- As₁₄Ba₃ (#14), substitutional C on the As site (C_As), site 4e, (x, y, z) = (0.29, 0.5, 0.19), μ limit with the lowest defect E_form: r2SCAN+rVV10 with HSE06 band edges (remark: further charges may be stable) formation energy with the Fermi level at midgap 2.70 eV
- Hf₂Ni (#12): DFT (r2SCAN) ρ 12.68 g/cm^3, energy relative to the most stable decomposition products 28 meV/atom, cohesive energy of the solid 6.10 eV/atom, D(EF) 0.86 per eV per atom
- MgMnO₄Zn (#74): r2SCAN+U ratio of bulk modulus to shear modulus 2.10, longitudinal speed of sound 7.54 km/s, S-wave velocity VS 4.07 km/s, average acoustic velocity 4.54 km/s, Debye temperature θD 624 K, amorphous limit of the lattice thermal conductivity 1.9 W/(m·K)
- Ga₁₂S₁₁Te (#1): HSE06+D3 E_form -0.72 eV/atom
- As₄Ba₃Cu₂Mg₂ (#164): LDA+SOC (remark: doubtful: the gap is so narrow that the bands may be crossed or inverted) calculated direct band gap 0.553 eV
- NaB13C2 (Imma): DFT (r2SCAN) E_form -0.19 eV/atom
- Cu2SiTe3 (Cc), Al on Si's site: hybrid DFT (HSE06) acceptor ionization energy (0/−) 0.03 eV, acceptor level (0/−) below Ec 0.84 eV
- Cs₅S₆V₂ (#15): r2SCAN+rVV10 E_form -1.40 eV/atom